PBEsol predicts that Ca5Au4Al (P4/mmm) has a volume of the conventional unit cell of 231.7 Å³ and a number of atoms in the cell of 10.